DFT results

Crystal & Symmetry & Functional & Remark & Net moment [μB/formula unit] \\
\hline
TaCo3Zn2 & P4/mmm & DFT-LDA & - & 0.00 \\
RuBe$_2$ & No. 189 & DFT (r2SCAN) & - & 0.00 \\
HfCo$_2$P$_2$ & No. 139 & optPBE-vdW & other calculations of this phase find no net moment & 0.99 \\
TaTiCrRu & No. 99 & DFT (PBEsol) & - & 0.24 \\
Ra$_3$SnSi$_3$Se & No. 9 & r2SCAN+rVV10 & - & 0.00 \\
Fe$_2$CoNi & No. 225 & DFT (r2SCAN) & - & 8.64 \\
NaCuZrSe$_3$ & No. 62 & hybrid DFT (HSE06) & - & 0.00 \\
Cs$_3$CuCl$_2$F$_3$ & No. 2 & DFT (r2SCAN) & the magnetic order is undecided & 1.00 \\
LiY2CuSe4 & P2/m & DFT (r2SCAN) & - & 0.00 \\
Tl$_2$ZnSnSe$_4$ & No. 121 & HSEsol & - & 0.00 \\
Na$_3$GdCl$_6$ & No. 148 & PBE+U & - & 7.0 \\
Rb$_3$Mg$_2$BrCl$_6$ & No. 123 & r2SCAN+rVV10 & - & 0.00 \\